DFT results

| formula | space group | method | result |
|---|---|---|---|
| MgPdPt4 | P21/m | DFT-r2SCAN | unit-cell volume (12 atoms) 183.0 Å³; volume per atom 15.25 Å³ |
| Ti3MoGa2 | Cmmm | DFT-PBEsol | volume of the conventional unit cell 182.9 Å³; number of formula units Z 2; volume per atom 15.24 Å³ |
| MgB2C2 | I4/mcm | DFT-PBEsol | unit-cell volume 180.4 Å³; number of atoms in the cell 20; volume per atom 9.020 Å³ |
| YHfN2F | P-3m1 | DFT-r2SCAN | volume of the conventional unit cell 128.8 Å³; number of formula units Z 2; volume per atom 12.88 Å³ |
| magnesium metatitanate (MgTiO3) | P4mm | MACE-MPA-0 (machine-learned potential) | cell volume (5 atoms) 65.62 Å³ |
| PtCu2Ni4 | P-1 | PET-OMat-S (machine-learned potential) | cell volume 82.59 Å³; number of formula units Z 1 |
| Mg4IrCu | I422 | DFT-HSE06 | cell volume 218.3 Å³; number of atoms in the cell 12 |
| InSn | P63/mmc | PET-MAD-S 1.6 (machine-learned potential) | unit cell volume (4 atoms) 115.5 Å³ |